[RPBE] CoCr₂O₄ spinel, (100) surface plane: adsorption energy of O by RPBE = 0.49 eV, adsorption energy of CO by RPBE = -1.43 eV, adsorption energy of O less that of CO by RPBE = 1.92 eV